Calculated properties

Q: What does r2SCAN give for LaAlTa2O8 (P2/m) (remark: doubtful)?
A: The conduction-band effective mass is 1.03 mₑ.